First-principles data

## V6AuSn [Pm-3]
r2SCAN results
Vzz(V): 1.57 ×10²¹ V/m²
EFG asymmetry parameter η at the V site: 0.63
unsigned quadrupole coupling constant (QCC) of V: 1.97 MHz
highest-frequency V NQR line: 0.404 MHz
Vzz(Sn): 2.09 ×10²¹ V/m²
EFG asymmetry parameter η at the Sn site: 0.00

## GaVI4 [P2/m]
r2SCAN+U+rVV10 results
Vzz(Ga): -0.65 ×10²¹ V/m²
EFG asymmetry parameter η at the Ga site: 0.50
unsigned quadrupole coupling constant (QCC) of Ga: 2.70 MHz
highest-frequency Ga NQR line: 1.40 MHz
Vzz(V): 0.43 ×10²¹ V/m²
EFG asymmetry parameter η at the V site: 0.36

## monoclinic Sr3OSe2 [C2/c]
r2SCAN+rVV10 results
Vzz(O): -0.90 ×10²¹ V/m²
EFG asymmetry parameter η at the O site: 0.57
unsigned quadrupole coupling constant (QCC) of O: 0.560 MHz
highest-frequency O NQR line: 0.159 MHz

## monoclinic titanium niobium silicide Ti3Nb2Si4 [P21/c]
r2SCAN results
Vzz(Nb): 2.64 ×10²¹ V/m²
EFG asymmetry parameter η at the Nb site: 0.70
unsigned quadrupole coupling constant (QCC) of Nb: 20.4 MHz
highest-frequency Nb NQR line: 3.27 MHz

## CrFeGaC [P-3m1]
r2SCAN results
Vzz(Ga): -11.9 ×10²¹ V/m²
EFG asymmetry parameter η at the Ga site: 0.00
unsigned quadrupole coupling constant (QCC) of Ga: 49.1 MHz
highest-frequency Ga NQR line: 24.5 MHz

## tetragonal HoZnAsO [P4/nmm]
r2SCAN results
Vzz(Zn): -0.85 ×10²¹ V/m²
EFG asymmetry parameter η at the Zn site: 0.00
unsigned quadrupole coupling constant (QCC) of Zn: 2.52 MHz
highest-frequency Zn NQR line: 0.756 MHz
Vzz(As): 2.52 ×10²¹ V/m²
EFG asymmetry parameter η at the As site: 0.00

## rhombohedral intermetallic Zr3TaV8 [R3m]
r2SCAN results
Vzz(Ta): -0.87 ×10²¹ V/m²
EFG asymmetry parameter η at the Ta site: 0.00
unsigned quadrupole coupling constant (QCC) of Ta: 66.5 MHz
highest-frequency Ta NQR line: 14.2 MHz

## tetragonal intermetallic YPd2Al2 [I4/mmm]
r2SCAN results
Vzz(Y): 6.64 ×10²¹ V/m²
EFG asymmetry parameter η at the Y site: 0.00
Vzz(Pd): -2.70 ×10²¹ V/m²
EFG asymmetry parameter η at the Pd site: 0.00
unsigned quadrupole coupling constant (QCC) of Pd: 43.1 MHz
highest-frequency Pd NQR line: 12.9 MHz

## Fe3CoAl4 [P4/mmm]
r2SCAN results
Vzz(Co): 3.81 ×10²¹ V/m²
EFG asymmetry parameter η at the Co site: 0.00
unsigned quadrupole coupling constant (QCC) of Co: 38.7 MHz
highest-frequency Co NQR line: 8.30 MHz

## monoclinic Sr2CoPoO6 [P21/c]
r2SCAN+U results
Vzz(Sr): -4.80 ×10²¹ V/m²
EFG asymmetry parameter η at the Sr site: 0.63
unsigned quadrupole coupling constant (QCC) of Sr: 35.4 MHz
highest-frequency Sr NQR line: 5.70 MHz
Vzz(Co): 8.16 ×10²¹ V/m²
EFG asymmetry parameter η at the Co site: 0.23

## cubic intermetallic Sc4Pd7Ga6 [Im-3m]
r2SCAN results
Vzz(Sc): 5.21 ×10²¹ V/m²
EFG asymmetry parameter η at the Sc site: 0.00
unsigned quadrupole coupling constant (QCC) of Sc: 27.7 MHz
highest-frequency Sc NQR line: 5.94 MHz
Vzz(Ga): 0.50 ×10²¹ V/m²
EFG asymmetry parameter η at the Ga site: 0.00

## ZnNiTiO(PO4)2 [Pnma]
r2SCAN+U results
Vzz(Zn): 7.33 ×10²¹ V/m²
EFG asymmetry parameter η at the Zn site: 0.16
unsigned quadrupole coupling constant (QCC) of Zn: 21.6 MHz
highest-frequency Zn NQR line: 6.46 MHz
Vzz(Ni): 3.00 ×10²¹ V/m²
EFG asymmetry parameter η at the Ni site: 0.79

## triclinic C12H14I6N2 [P-1]
r2SCAN+rVV10 results
Vzz(N): -2.20 ×10²¹ V/m²
EFG asymmetry parameter η at the N site: 0.14
unsigned quadrupole coupling constant (QCC) of N: 1.09 MHz
highest-frequency N NQR line: 0.853 MHz

## monoclinic cesium rubidium thallium bromide Cs2RbTl3Br6 [C2/m]
r2SCAN+rVV10 results
Vzz(Cs): -2.29 ×10²¹ V/m²
EFG asymmetry parameter η at the Cs site: 0.42
unsigned quadrupole coupling constant (QCC) of Cs: 0.190 MHz
highest-frequency Cs NQR line: 0.040 MHz
Vzz(Rb): -1.69 ×10²¹ V/m²
EFG asymmetry parameter η at the Rb site: 0.31

## orthorhombic cesium erbium zinc selenide CsErZnSe3 [Cmcm]
r2SCAN+rVV10 results
Vzz(Cs): 6.06 ×10²¹ V/m²
EFG asymmetry parameter η at the Cs site: 0.41
unsigned quadrupole coupling constant (QCC) of Cs: 0.503 MHz
highest-frequency Cs NQR line: 0.106 MHz
Vzz(Zn): -3.68 ×10²¹ V/m²
EFG asymmetry parameter η at the Zn site: 0.20

## triclinic C14H12N4O2S [P-1]
r2SCAN+rVV10 results
Vzz(S): 16.1 ×10²¹ V/m²
EFG asymmetry parameter η at the S site: 0.51
unsigned quadrupole coupling constant (QCC) of S: 27.0 MHz
highest-frequency S NQR line: 14.1 MHz